1. Yb2TcH6 (Fm-3m): DFT (r2SCAN) N(EF) 1.20 per eV per atom
2. Co3Ti2Ge (No. 194): DFT (r2SCAN) N(EF) 0.90 per eV per atom
3. La3Sb3N (C2/m): r²SCAN+rVV10 N(EF) 0.29 per eV per atom
4. Mo2RhB2 (Immm): DFT (r2SCAN) N(EF) 0.40 per eV per atom
5. CuNaTeSe3 (No. 11): r²SCAN+rVV10 N(EF) 0.12 per eV per atom
6. Pb3NiLu5 (No. 193): DFT (r2SCAN) N(EF) 0.65 per eV per atom
7. CoNi (P4/nmm): DFT (r2SCAN) N(EF) 0.83 per eV per atom
8. Sr2Pt2Sn3 (C2/m): DFT (r2SCAN) N(EF) 0.46 per eV per atom